Computed values

* Al₄Cu₃AgTe₈ [P1, no. 1], face: (1 0 2): a search for surface states (r²SCAN+rVV10) (remark: may differ on a face or cut of like energy) calculated total extent of surface states into the band gap 0.43 eV, calculated in-gap extent of occupied surface states above the bulk VBM 0.00 eV, calculated extension of empty surface states into the gap from the conduction band edge 0.43 eV